Simulation summary

## Sr3Ir4Zn4 (I-43m)
r²SCAN results
plasmonic quality −ε1/ε2 at 633 nm: 0.53
sunlight absorbed by an opaque piece: 38 %
daylight through a 10 nm film: 30 %
mean interband ε2 from 800 to 2500 nm: 43